When C12H9ClN2O in P-1 is calculated with r²SCAN+rVV10, the N 2p electron count per atom (filled states) is 3.6, the centre of gravity of the occupied N 2p states with respect to the top of the valence band is -4.99 eV, the Cl 3p electron count per atom (filled states) is 5.1 and the centre of gravity of the occupied Cl 3p states with respect to the top of the valence band is -3.43 eV.

When V12Ga3Al in Pmmm is calculated with r²SCAN, the ⟨q_Bader⟩(V) is 0.33 e, the ⟨q_Bader⟩(Ga) is -1.20 e and the ⟨q_Bader⟩(Al) is -0.39 e.

We ran r²SCAN on cobalt niobate in P4_2/mnm and found that its magnetic moment per atom is 0.00 μB per atom.

When B on C's site next to Mg on Si's site in 4H-SiC in P63mc is calculated with HSE (remark: B_C–Mg_Si can rearrange into a lower defect), the E(2-/-) - E_VBM is 1.87 eV, the E_CBM - E(2-/-) is 1.27 eV, the E(3-/2-) - E_VBM is 3.05 eV and the E_CBM - E(3-/2-) is 0.09 eV.

We ran a dielectric-dependent hybrid+SOC on the KTa0.25Nb0.75O3/LaGaO3 heterojunction, (001) orientation, at the in-plane lattice constant of K0.5Ag0.5NbO3 and found that its valence band offset (KTa0.25Nb0.75O3 relative to LaGaO3) is 0.094 eV, its calculated band gap of KTa0.25Nb0.75O3 is 3.055 eV and its calculated band gap of LaGaO3 is 5.556 eV.

When AlSbSe4 in C2/m (T/K = 300) is calculated with r²SCAN+rVV10, the median phonon MFP for thermal transport is 39 nm, the median group speed of heat-conducting phonon modes is 2.4 km s⁻¹ and the median lifetime of the phonons responsible for heat conduction is 13 ps.

We ran r²SCAN on the Ga4BiSb3 (3 1 1) surface in P-43m and found that its surface energy per unit area is 0.57 J m-2.

When BaCr10O15 in Cmce is calculated with r²SCAN+U, the Ba 5p electron count per atom (filled states) is 5.9, the centre of gravity of the occupied Ba 5p states with respect to the top of the valence band is -13.94 eV, the Cr 3d electron count per atom (filled states) is 4.2, the centre of gravity of the occupied Cr 3d states with respect to the top of the valence band is -4.36 eV, the O 2p electron count per atom (filled states) is 5.0 and the centre of gravity of the occupied O 2p states with respect to the top of the valence band is -6.12 eV.

When amorphous Ta33Ti28Te39 oxide is calculated with r²SCAN with HSE06's shift (remark: a learned potential made the glass), the calculated optical band gap (Tauc) is 3.810 eV and the n (λ = 633 nm) is 2.184.

When Mg2Rh5SnSi2 in P4/mbm is calculated with r²SCAN, the orbital-resolved DOS at E_F for Rh 4d (eV⁻¹ per Rh atom) is 0.27, the orbital-resolved DOS at E_F for Sn 5s (eV⁻¹ per Sn atom) is 0.033, the orbital-resolved DOS at E_F for Sn 5p (eV⁻¹ per Sn atom) is 0.25 and the orbital-resolved DOS at E_F for Si 3p (eV⁻¹ per Si atom) is 0.13.

We ran r²SCAN on Mg2ZnRuO6 in R3 and found that its vib. free energy (50 K) is 67 meV/atom, its vib. free energy (100 K) is 66 meV/atom, its vib. free energy (200 K) is 58 meV/atom, its vib. free energy (298 K) is 44 meV/atom, its vib. free energy (600 K) is -38 meV/atom and its vib. free energy (1000 K) is -201 meV/atom.

We ran GGA-PBEsol on a neutral O vacancy in Y3InO in P6_3/mmc (30-atom cell, chemical potentials of the pure elements) and found that its defect formation enthalpy ΔH_f is 6.17 eV.